DFT results

Task: estimate the r2SCAN+rVV10 with HSE06 band edges result for Fm-3m SrS(100) on R-3m CsICl2(12-32).
Answer: valence-band edge of SrS above that of CsICl2 2.09 eV and conduction-band edge of SrS above that of CsICl2 2.30 eV

Q: What does HSE06 hybrid DFT give for F-43m AlAs(110) on I-42d ZnSiAs2(110), fit 3 (remark: this method missed its lab check)?
A: The valence-band edge of AlAs above that of ZnSiAs2 is -0.28 eV and the conduction-band edge of AlAs above that of ZnSiAs2 is 0.00 eV.

Q: What does r2SCAN+rVV10 with HSE06 band edges give for the CuSbS2(001) (Pnma)/Ge4As2Te7(0001) (R-3m) interface?
A: The valence-band edge of CuSbS2 above that of Ge4As2Te7 is -0.72 eV and the conduction-band edge of CuSbS2 above that of Ge4As2Te7 is 0.76 eV.

Q: What does r2SCAN+rVV10 with HSE06 band edges give for Fdd2 Au2O3(010) on Pm-3m RbCaF3(110)?
A: The valence-band edge of Au2O3 above that of RbCaF3 is 3.22 eV and the conduction-band edge of Au2O3 above that of RbCaF3 is -2.99 eV.

Q: What does r2SCAN+rVV10 with HSE06 band edges give for the CaF2(111) (Fm-3m)/PtF4(110) (Fdd2) interface?
A: The valence-band edge of CaF2 above that of PtF4 is -1.50 eV and the conduction-band edge of CaF2 above that of PtF4 is 4.69 eV.

Q: What does r2SCAN+rVV10 with HSE06 band edges give for C2/m In2Si2O7(110) on Pnma MoO3(100)?
A: The valence-band edge of In2Si2O7 above that of MoO3 is 1.04 eV and the conduction-band edge of In2Si2O7 above that of MoO3 is 2.62 eV.

Task: estimate the r2SCAN+rVV10 with HSE06 band edges result for the GeS(100) (Pnma)/HgCdO2(100) (C2/m) interface.
Answer: valence-band edge of GeS above that of HgCdO2 1.32 eV and conduction-band edge of GeS above that of HgCdO2 1.16 eV

Q: What does r2SCAN+rVV10 with HSE06 band edges give for the Ba4As2O(001) (I4/mmm)/SiC(110) (F-43m) interface?
A: The valence-band edge of Ba4As2O above that of SiC is 0.91 eV and the conduction-band edge of Ba4As2O above that of SiC is -0.18 eV.